Simulation summary

- CaO2 (C2/c, no. 15), gap: HSE06, wavelength: 589, thickness: 500: r2SCAN with independent particles and HSE06's gap, at 589 nm sub-direct-gap refractive index n(589 nm) 1.77, birefringence Δn at 589 nm for a photon energy below the direct gap 0.205